Simulation summary

[the Bethe-Salpeter equation (on r2SCAN's bands, from HSE06's gap)] AlCaLaO4 [I4mm], gap: HSE06: photon energy of the first bright exciton (counted from HSE06's gap) = 4.44 eV